compound; space group; method; unit cell volume (Z = 4) [Å³]; volume per atom [Å³]
orthorhombic TlAgSe; Pnma; HSE06+D3; 278.6; 23.22